Computed values

PET-MAD-S 1.6 (machine-learned potential) run on 1T-PdTe2 finished: unit cell volume = 75.93 Å³, number of formula units Z = 1
r²SCAN run on NaVO3 in R3c finished: unit cell volume (hexagonal axes) = 320.4 Å³, number of atoms in the cell = 30
r²SCAN run on NbAgGe2 in P4/nmm finished: unit cell volume (8 atoms) = 134.3 Å³
PET-OMat-S (machine-learned potential) run on PtMoO4 in P2/c finished: unit cell volume (Z = 2) = 137.2 Å³
GGA-PBEsol run on Ta2Nb3Mo in P-3m1 finished: unit cell volume = 102.5 Å³, number of formula units Z = 1
r²SCAN run on La3Au2N in Cmcm finished: unit cell volume (Z = 4) = 627.8 Å³
GGA-PBEsol run on CuTe2 in Imm2 finished: unit cell volume = 346.4 Å³, number of formula units Z = 4
SevenNet-l3i5+D3(BJ) (machine-learned potential) run on ordered Hg0.4Zn0.6S0.4Te0.6 in Cm finished: unit cell volume = 546.0 Å³, number of atoms in the cell = 20
r²SCAN run on YZn2 in Fd-3m finished: unit cell volume = 452.2 Å³, number of atoms in the cell = 24
GGA-PBEsol run on YAlGa in P-6m2 (remark: doubtful: it relaxed to a cell whose proportions differ from the given one's by over 8%) finished: unit cell volume (Z = 1) = 59.71 Å³
r²SCAN run on SnGeSi10 in Cm finished: unit cell volume = 512.0 Å³, number of formula units Z = 2, volume per atom = 21.33 Å³
PBE+D3(BJ) run on ScTe2Bi3Se in R3m finished: unit cell volume (hexagonal axes) = 609.8 Å³, number of formula units Z = 3, volume per atom = 29.04 Å³
r²SCAN run on Cs2TiOF4 in P4mm finished: unit cell volume = 174.1 Å³, number of atoms in the cell = 8, volume per atom = 21.76 Å³
r²SCAN run on TlBiTe2 in R-3m finished: unit cell volume (hexagonal axes, 12 atoms) = 428.2 Å³
PET-OMAD-S (machine-learned potential) run on PtZn in Pmmn finished: unit cell volume = 57.13 Å³, number of atoms in the cell = 4, volume per atom = 14.28 Å³
vdW-DF-cx run on CdZn3S2Te2 in R3m finished: unit cell volume (hexagonal axes, 24 atoms) = 597.2 Å³, volume per atom = 24.88 Å³
PET-OMAD-S (machine-learned potential) run on Ti2Ru3RhAl2 in P4/mmm finished: unit cell volume = 108.9 Å³, number of formula units Z = 1
r²SCAN run on AgCdAlTe3 in Cm finished: unit cell volume (12 atoms) = 386.5 Å³
r²SCAN run on BaZr4(PO4)6 in R-3 finished: unit cell volume (hexagonal axes) = 1571 Å³, number of atoms in the cell = 105
MACE-MPA-0 (machine-learned potential) run on Ba2Au5Sb2P in P-4m2 finished: unit cell volume = 265.0 Å³, number of atoms in the cell = 10
PET-MAD-S 1.6 (machine-learned potential) run on MgSc2O4 in Fd-3m finished: unit cell volume (Z = 8) = 668.9 Å³, volume per atom = 11.94 Å³
SCAN run on PbAl2TiO6 in P4/mmm finished: unit cell volume = 98.63 Å³, number of formula units Z = 1
r²SCAN+rVV10 run on TaPd2Se4 in Pnnm finished: unit cell volume (Z = 8) = 1202 Å³
GGA-PBE run on PtNi3 in P2/m finished: unit cell volume = 49.78 Å³, number of formula units Z = 1, volume per atom = 12.44 Å³
PET-OMat-S (machine-learned potential) run on Ba3Mn2O8 in R-3m finished: unit cell volume (hexagonal axes, 39 atoms) = 633.8 Å³
MACE-MPA-0 (machine-learned potential) run on ordered EuGa0.5Al1.5 in R-3m finished: unit cell volume (hexagonal axes, 18 atoms) = 391.6 Å³
HSE06 run on PbAu2F8 in P422 finished: unit cell volume = 286.0 Å³, number of formula units Z = 1
GGA-PBEsol run on ordered HfTa0.5Nb1.5WSi2 in Pm finished: unit cell volume (12 atoms) = 191.7 Å³, volume per atom = 15.98 Å³
r²SCAN+rVV10 run on PuBr3-type AmBr3 finished: unit cell volume (Z = 4) = 471.8 Å³
r²SCAN+rVV10 run on LiSrBi2Br in P4/nmm finished: unit cell volume (Z = 2) = 368.1 Å³
MACE-MPA-0 (machine-learned potential) run on LiAgNb2O6 in R3 finished: unit cell volume (hexagonal axes) = 385.0 Å³, number of formula units Z = 3
PET-OMat-S (machine-learned potential) run on BaRh2Cd in R-3m finished: unit cell volume (hexagonal axes, 12 atoms) = 318.1 Å³, volume per atom = 26.51 Å³